revPBE+D3 predicts that Nb in Im-3m has a single-crystal elastic constant C33 of 274 GPa, a single-crystal elastic constant C44 of 19.6 GPa and a single-crystal elastic constant C66 of 19.6 GPa. Experimentally, Nb (Im-3m) has a C44 of 28.7 GPa (bcc, 298 K). r²SCAN predicts that Pd20Te7 in No. 148 has a stiffness coefficient c11 of 155 GPa, a stiffness coefficient c12 of 106 GPa, a stiffness coefficient c13 of 109 GPa, a stiffness coefficient c33 of 158 GPa, a stiffness coefficient c44 of 22.5 GPa and a stiffness coefficient c14 of 4.5 GPa. r²SCAN+rVV10 with HSE06 band edges predicts that a hexagonal Tc(10-11) contact on tetragonal Cu2CdSnS4(103) (remark: this method failed a lab check: a barrier's change between two metals on one substrate) has an n-SBH of 0.52 eV and a p-SBH of 0.55 eV. r²SCAN+rVV10 predicts that Cs2Hf11TaTe8 in Cmmm has a shear modulus of 28 GPa and a modulus of elasticity of 69 GPa. r²SCAN gives MgFeRhPt in No. 216 a L* value of 79, an a* of 3, a b* value of -2 and a metric chroma C*_ab of 3. SCAN gives Ga2Al2As3Bi in No. 160 (remark: doubtful: it includes the strain energy of another functional's geometry) a formation energy from the elements of -0.32 eV atom⁻¹. r²SCAN shifted to the HSE06 gap predicts that AgInP2O7 in No. 14 has an E_onset (direct absorption, α = 1/μm) of 5.57 eV, a calculated E_onset − E_g of 1.08 eV, an E_onset (direct absorption, α = 10/μm) of 7.23 eV, a direct absorption coefficient at 589 nm of 0.00 per μm and a theoretical maximum power conversion efficiency of a 0.5 μm thick solar cell from direct absorption of 0.0 %. HSE06+SOC predicts that free holes in CaSc2O4 in No. 227 has a maximum PF/τ at 300 K of 42 ×10¹⁰ W/(m K² s), a maximum PF/τ at 600 K of 55 ×10¹⁰ W/(m K² s) and a maximum PF/τ at 900 K of 55 ×10¹⁰ W/(m K² s). r²SCAN+DMFT at 600 K with a fixed double counting, paramagnetic gives Co3Se4 in No. 15 (double counting: fixed, bands: r2scan, kelvin: 600) a DMFT-calculated electronic gap of the paramagnet of 0.0 eV, a largest PM-state long-lived site magnetic moment along one axis calculated with DMFT of 0.88 Bohr magnetons and a largest equal-time local moment ⟨m_z²⟩^(1/2) from dynamical mean-field theory (DMFT) of 1.55 Bohr magnetons. HSE06+SOC predicts that the Ge/SiGe (Ge content 28.125%) heterojunction (substrate: Si0.90625Sn0.09375(001)) has an E_c(Si0.71875Ge0.28125) - E_c(Ge) of -0.443 eV, an E_v(Ge) - E_v(Si0.71875Ge0.28125) of 0.666 eV, a calculated energy gap of Ge of 0.677 eV and a calculated energy gap of Si0.71875Ge0.28125 of 0.900 eV. r²SCAN gives Cu3GaS4 in No. 121 an average partial charge on copper by Bader partitioning of 0.63 e, an average partial charge on gallium by Bader partitioning of 1.28 e and an average partial charge on sulfur by Bader partitioning of -0.79 e. r²SCAN and HSE06 predicts that hexagonal BaTcO3 has a highest polar LO phonon frequency of 731 cm^-1.